DFT results

1. AlSb [Pa-3]: r²SCAN cell volume (16 atoms) 433.1 Å³, volume per atom 27.07 Å³
2. paramontroseite VO2: HISS volume of the conventional unit cell 127.8 Å³, number of formula units Z 4, volume per atom 10.65 Å³
3. LaBi2O4I [P4/mmm]: MACE-MPA-0 (machine-learned potential) volume of the unit cell (Z = 1) 159.5 Å³
4. CeNp3O8 [Cmmm]: r2SCAN+U unit cell volume 321.6 Å³, number of formula units Z 2
5. W2Te3Se3 [P-1, #2]: r2SCAN+rVV10 volume of the conventional unit cell (16 atoms) 376.7 Å³
6. In7GaAs8 [Pm, #6]: PET-MAD-S 1.6 (machine-learned potential) unit cell volume 443.1 Å³, number of formula units Z 1, volume per atom 27.69 Å³
7. Sr2HfSnO6 [C2/m, #12]: MS2 conventional cell volume (20 atoms) 268.6 Å³
8. RbHIBr [Ima2, #46]: r2SCAN+rVV10 volume of the unit cell 528.0 Å³, number of atoms in the cell 16
9. ScB2C2 [I4/mcm, #140]: rev-vdW-DF2 volume of the unit cell (Z = 4) 180.5 Å³
10. Cs3Cr3Sn2Bi6Sb [Pm, #6]: r²SCAN unit cell volume 572.2 Å³, number of formula units Z 1
11. BaPbZr2O6 [Pmm2, #25]: PBE unit cell volume 151.2 Å³, number of atoms in the cell 10, volume per atom 15.12 Å³
12. Re5Al8 [I4/m, #87]: r²SCAN cell volume 385.3 Å³, number of atoms in the cell 26, volume per atom 14.82 Å³
13. ZrCd [P4/nmm, #129]: r²SCAN cell volume (4 atoms) 87.24 Å³
14. Si2GeN4 [P2_1/m, #11]: PET-OMat-S+D3(BJ) (machine-learned potential) conventional cell volume 155.3 Å³, number of formula units Z 2
15. Ac4N2O2BrCl [C222, #21]: PBEsol unit cell volume (20 atoms) 473.8 Å³, volume per atom 23.69 Å³
16. Ca2PbBr6 [P-31m, #162]: r2SCAN+rVV10 volume of the conventional unit cell 300.3 Å³, number of formula units Z 1